We ran r²SCAN+rVV10 on AgAsO3 (#2) and found that its total magnetic moment is 0.00 μB/formula unit.